Simulation summary

According to r²SCAN, LaPuCd2As2O2 (P4mm) has a magnitude of the Pu spin magnetic moment with spin-orbit coupling of 4.19 Bohr magnetons.
At the SCAN+rVV10 level, SnHf8 (I4/mmm, No. 139) shows a DOS within ~0.2 eV of E_F of 0.995 states/eV per atom.
At the r²SCAN level, the Mössbauer hyperfine parameters of 121Sb in In5Sb (Amm2, No. 38) shows an isomer shift at Sb nuclei (InSb standard) of -1.85 mm/s, a Sb quadrupole coupling constant of -2.53 mm/s, an electric field gradient V_zz at Sb of 5.78 ×10²¹ V/m² and a (V_xx − V_yy)/V_zz at the Sb site of 0.34.
According to r²SCAN+rVV10, trigonal GeO2 (10-10) on cubic Si (110) has a shortest interatomic distance across the interface of 1.65 angstrom.
At the HSE level, PbBe2SiP4 (I-4, No. 82) shows a computed E_g of 0.6 eV.
At the SevenNet-0 (machine-learned potential) level, Ba2IrNiO6 (Fm-3m) shows a minimum optical phonon frequency ω_min at the Γ point (imaginary modes negative) of 87.27 1/cm.
At the r²SCAN level, Be2SrN2 (I4/mcm, No. 140) (at T = 600 K) shows a median speed of heat-carrying phonons along the lowest-κ direction of 3.1 km/s and a median phonon lifetime (heat-carrying modes, minimum-κ direction) of 3.7 ps.
At the r²SCAN level, HgAl2S4 (I-4) shows a G-modulus of 23.3 GPa, a Young's modulus of 59.3 GPa, a Poisson's ratio of 0.27, a density of 3.99 g/cm3, a hydrostatic bulk modulus of 43.7 GPa and a universal anisotropic index of 1.0. As measured, it has a density of 4.11 g/cm³ (tetragonal, chalcopyrite type, X-ray density).